With PET-OMat-S (machine-learned potential), we obtain for Mg4La3Sr [I41/amd] a conventional cell volume (32 atoms) of 1039 Å³ and a volume per atom of 32.46 Å³. Calculations on PtLaGe3 [Fmm2] with DFT-PBEsol yield a conventional cell volume of 397.9 Å³ and a number of formula units Z of 4. With PET-MAD-S 1.6 (machine-learned potential), we obtain for GaAlZnSe2STe [P1] a conventional cell volume (Z = 1) of 175.7 Å³. With PET-OMAD-S (machine-learned potential), we obtain for Sc2Te3 [Immm] a conventional cell volume of 286.9 Å³, a number of formula units Z of 2 and a volume per atom of 28.69 Å³. With r2SCAN+rVV10, we obtain for Cs3Ag2HgCl9 [P-3m1] a conventional cell volume (Z = 1) of 411.3 Å³. With DFT (r2SCAN), we obtain for AgSi31 [Cm] a conventional cell volume of 1293 Å³, a number of formula units Z of 2 and a volume per atom of 20.20 Å³. Calculations on Ba5O3I4 [Imm2] with r2SCAN+rVV10 yield a conventional cell volume of 807.8 Å³ and a number of atoms in the cell of 24. With MACE-MPA-0 (machine-learned potential), we obtain for Mg2Eu [P6/mmm] (remark: doubtful: it relaxed to a cell whose proportions differ from the given one's by over 8%) a conventional cell volume of 89.61 Å³ and a number of formula units Z of 1. Calculations on Zn2MgS3 [I-4m2] with DFT (r2SCAN) yield a conventional cell volume of 246.2 Å³ and a number of formula units Z of 2. Calculations on Ge5As3 [Pm-3m] with PET-OMAD-S (machine-learned potential) yield a conventional cell volume (8 atoms) of 152.5 Å³ and a volume per atom of 19.06 Å³. With DFT-PBEsol, we obtain for Au2Ir3OsZrSc4K [P4mm] a conventional cell volume (Z = 1) of 220.1 Å³. With DFT-PBEsol, we obtain for GaFeIn [Cmcm] a conventional cell volume (12 atoms) of 200.2 Å³. Calculations on hexagonal LiAl2O6H6Br with r2SCAN+rVV10 yield a conventional cell volume of 332.2 Å³ and a number of formula units Z of 2. Calculations on Al3Cd3Sb3S2O [Cm] with hybrid DFT (HSE06) yield a conventional cell volume (24 atoms) of 614.1 Å³. With hybrid DFT (HSE06), we obtain for AlGaRhRuTa2 [Amm2] a conventional cell volume of 180.6 Å³ and a number of formula units Z of 2. Calculations on Zr2N2Se [P-3m1] with DFT-PBEsol yield a conventional cell volume of 74.93 Å³, a number of atoms in the cell of 5 and a volume per atom of 14.99 Å³. With DFT (r2SCAN), we obtain for Rh2BaLiAs2 [P-3m1] a conventional cell volume of 117.0 Å³, a number of atoms in the cell of 6 and a volume per atom of 19.50 Å³. With DFT-PBEsol, we obtain for ZrHfCd2O6 [Fm-3m] a conventional cell volume of 542.3 Å³, a number of formula units Z of 4 and a volume per atom of 13.56 Å³. With r2SCAN+D4, we obtain for As2SO6 [C2] a conventional cell volume (18 atoms) of 254.0 Å³ and a volume per atom of 14.11 Å³. Calculations on Al2NbTi [P4/mmm] with DFT (LDA) yield a conventional cell volume of 62.25 Å³, a number of atoms in the cell of 4 and a volume per atom of 15.56 Å³. Calculations on ZnYAlCa [P4mm] with DFT-PBEsol yield a conventional cell volume (Z = 1) of 92.94 Å³. With DFT-PBEsol, we obtain for Rh3CoY2B4C2 [C222] a conventional cell volume of 279.4 Å³ and a number of formula units Z of 2. With DFT (r2SCAN), we obtain for Cu2HgGeS3Se [Cm] a conventional cell volume (16 atoms) of 330.8 Å³. With DFT (r2SCAN), we obtain for YNi2Ga3 [P6/mmm] a conventional cell volume (Z = 3) of 282.8 Å³ and a volume per atom of 15.71 Å³.